Calculated properties

Ta2NbC3 (space group Cmmm) by DFT (r2SCAN) -> cell volume V (Z = 4) 268.3 Å³
K4AuCl3 (space group Pm-3m, cubic) by DFT (r2SCAN) -> cell volume V 261.2 Å³, number of formula units Z 1, volume per atom 32.66 Å³
Zr3GeO (space group Cmcm) by DFT-PBEsol -> cell volume (20 atoms) 326.7 Å³
KB2H7 (space group Pbca, orthorhombic) by DFT (r2SCAN) -> cell volume (Z = 8) 862.4 Å³, volume per atom 10.78 Å³
TiVO3 (space group R-3, rhombohedral) by r2SCAN+U -> cell volume (hexagonal axes) 314.7 Å³, number of atoms in the cell 30, volume per atom 10.49 Å³
Li8PbO6 (space group R-3, rhombohedral) by DFT (r2SCAN) -> cell volume (hexagonal axes) 412.2 Å³, number of atoms in the cell 45, volume per atom 9.160 Å³
Ba2Sr2O3 (space group Cmm2, orthorhombic) by MACE-MPA-0+D3(BJ) (machine-learned potential) -> cell volume V (14 atoms) 406.0 Å³
S (space group P3221, trigonal) by PET-OMAD-S+D3(BJ) (machine-learned potential) -> unit cell volume 60.88 Å³, number of atoms in the cell 3
Si2GeO6 (space group C222, orthorhombic) by SevenNet-0 (machine-learned potential) -> unit cell volume 268.1 Å³, number of atoms in the cell 18, volume per atom 14.89 Å³
cubic PbTiO3 by DFT-PBE -> cell volume V 62.27 Å³, number of formula units Z 1
HgCdSn2Se4 (space group C2/m, monoclinic) by DFT-PBEsol -> unit-cell volume (16 atoms) 389.5 Å³
mitrofanovite Pt3Te4 by vdW-DF-cx -> cell volume V (hexagonal axes, Z = 3) 489.3 Å³